First-principles data

r2SCAN with HSE06 band edges run on Ti5Sn3 on GaSb(001) (remark: this method failed its lab check) finished: barrier height ΦBn = 0.54 eV, barrier height ΦBp = 0.00 eV
r2SCAN+D3(BJ)-ATM run on rhombohedral MgBaS2O8 in R-3, (10-10) biaxial strain, ε = +2.4% finished: average electronic part of the relative permittivity = 2.592, orientationally averaged refractive index in the long-wavelength limit = 1.610
r2SCAN meta-GGA run on trigonal Co2Zr16As17 in P-3m1 finished: mass per unit volume = 6.85 g cm⁻³, decomposition energy (negative if stable) = 17 meV/atom, cohesive energy of the solid = 5.48 eV atom⁻¹, Fermi-level density of states = 0.38 per eV per atom
r2SCAN meta-GGA run on hexagonal Ru3W in P-6m2 finished: average net Bader charge per W atom = 0.46 e, average net Bader charge per Ru atom = -0.15 e
r2SCAN meta-GGA run on tetragonal AgNaF4 in I4/mcm, (001) surface plane, terminated by a half-occupied layer of Na, with 2 F beneath finished: mean in-plane tensile surface stress = -0.7 N/m
r2SCAN with spin–orbit coupling run on monoclinic K2Be(SO4)2·2H2O in P2_1/c finished: spin splitting ΔEVB = 0.00 meV, valence-band linear Rashba/Dresselhaus spin-splitting coefficient = 0.00 eV Å, conduction-band spin splitting Δc = 0.00 meV, coefficient α of the linear-in-k spin splitting in the conduction band = 0.00 eV Å
r2SCAN+rVV10 run on triclinic C12H9Br2IN2Zn in P-1 finished: absolute value of the nuclear quadrupole coupling constant of iodine = 1808 MHz, highest I NQR frequency = 541 MHz
r2SCAN meta-GGA run on monoclinic V3Ga2MgO8 in C2/m finished: ΔE_hull = 0.0 meV/atom, cohesive energy of the solid = 5.66 eV atom⁻¹, mass per unit volume = 5.11 g cm⁻³
r2SCAN meta-GGA run on rhombohedral Ag3Ca4Ge in R-3m finished: bulk modulus K = 43 GPa
r2SCAN+D3(BJ) run on trigonal AlLiTe2 in P-3m1 finished: average volume per atom = 23.7 Å³/atom
r2SCAN+rVV10 run on hexagonal MoC(10-10)/tetragonal BaTiO3(100) interface (remark: this method failed a lab check: work of separation) finished: separation work = 1.39 J/m²
r2SCAN meta-GGA run on tetragonal Ag2V3 in I4/mmm, Ti substitutional on vanadium (8-fold site), sublattice concentration 1/15 finished: energy of substitution = 0.39 eV
dielectric-dependent PBE0 run on film of a-Ta0.6Al0.4O2.1 on SiGe (remark: a learned potential made the glass; this method failed its lab check) finished: computed Eg (insulator) = 6.367 eV
r2SCAN meta-GGA run on KAg2PS4 in I-42m finished: specific isochoric heat capacity cv at T = 298 K = 0.433 kJ/(kg K)
r2SCAN meta-GGA run on RbCO2N4 in C2/c finished: G-modulus = 7.9 GPa, Young's modulus = 21.1 GPa, ν = 0.33, mass per unit volume = 2.71 g cm⁻³, hydrostatic bulk modulus = 18.5 GPa, elastic anisotropy (universal index) = 1.8
r2SCAN meta-GGA run on rhombohedral Al9Ni3Sc in R32 finished: absolute value of the nuclear quadrupole coupling constant of nickel = 3.79 MHz, highest Ni NQR frequency = 2.09 MHz
r2SCAN meta-GGA run on TaMnPt2 in I4/mmm finished: first-neighbor distance r(Pt–Pt) = 2.78 Å, minimum Ta–Mn interatomic distance = 2.78 Å
r2SCAN meta-GGA run on orthorhombic LiI·H2O in Pmma finished: r2SCAN-calculated gap in the absence of spin-orbit effects = 4.29 eV
r2SCAN meta-GGA run on orthorhombic BiAu in Cmcm finished: density of states at the Fermi level = 0.42 per eV per atom
r2SCAN meta-GGA run on trigonal Al4N5H3 in P3 finished: computed electronic band gap = 4.04 eV
r2SCAN meta-GGA run on orthorhombic Cr2PrB6 in Immm finished: non-4f contribution to the total magnetic moment = 0.00 μB per formula unit
r2SCAN meta-GGA run on hexagonal KSb4O6I in P6/mmm finished: EFG Vzz (K) = 1.40 ×10²¹ V/m², η of the EFG at K = 0.00, absolute value of the nuclear quadrupole coupling constant of potassium = 2.04 MHz, highest K NQR frequency = 1.02 MHz, EFG Vzz (Sb) = -30.6 ×10²¹ V/m², η of the EFG at Sb = 0.00
HISS run on triclinic CdAuNaSiS2Se2 in P1, lattice fixed to that of NaAgCdSiS2Se2 finished: computed minimum direct band gap = 3.034 eV
r2SCAN meta-GGA run on orthorhombic SnIn2Pt2RhY3 in Amm2 finished: worst-axis ρ0λ = 28.0 ×10⁻¹⁶ Ω m²